Simulation summary

HoAgPb (P63mc) | r2SCAN meta-GGA | superconducting temperature at other mu star without 4f moments (0.10): 0.00 K | superconducting temperature at other mu star without 4f moments (0.16): 0.00 K
Mg<sub>3</sub>Dy (Fm-3m) | r2SCAN meta-GGA | superconducting temperature at other mu star without 4f moments (0.10): 0.00 K | superconducting temperature at other mu star without 4f moments (0.16): 0.00 K
Sm2Pd2Cd (P4/mbm) | r2SCAN meta-GGA | superconducting temperature at other mu star without 4f moments (0.10): 2.2 K | superconducting temperature at other mu star without 4f moments (0.16): 0.94 K